First-principles data

Crystal  Space group  Functional  Cell volume V (Z = 4) [Å³]
EuSc2PdSi3  Pnma  PBE+U  539.6